First-principles data

r2SCAN run on Al4Ga2Si5P5 [R3m] finished: total magnetic moment = 0.00 μB/formula unit
r2SCAN run on KAsF6 (potassium hexafluoroarsenate) [R-3] finished: net magnetic moment per formula unit = 0.00 μB
r2SCAN run on orthorhombic heptachromium tricarbide (remark: in its own antiferromagnetic order) finished: net magnetic moment per formula unit = 0.00 μB
r2SCAN+rVV10 run on W2Tl2O7 [Amm2] finished: magnetic moment per formula unit = 0.00 μB
r2SCAN+rVV10 run on BiBa2NaTe [P4/nmm] finished: magnetic moment = 0.00 μB/formula unit
HSE06 run on YKTe2 [R-3m] finished: net magnetic moment = 0.00 μB per formula unit
r2SCAN+U run on PdMnRb2F6 [Fm-3m] finished: magnetic moment = 3.0 μB/formula unit
r2SCAN run on Fe4STe3 [Pmm2] (remark: another spin order may be lower) finished: magnetic moment per formula unit = 9.62 μB